First-principles data

1. VHfS₄ [C2/m, No. 12]: r2SCAN+rVV10 average volume per atom 20 Å³ per atom
2. olivine-type SnMg₂S₄: r2SCAN meta-GGA bulk elastic modulus 55 GPa